* Ba3Ir2O9 (R-3c): DFT-r2SCAN unit cell volume (hexagonal axes, 84 atoms) 1225 Å³